DFT results

CdHg5Te2S4 (space group C2) by the study of doping limits (r2SCAN+rVV10, against HSE06's band edges) -> p-type doping limit above the valence-band top -0.01 eV, n-type doping limit below the conduction-band bottom -0.68 eV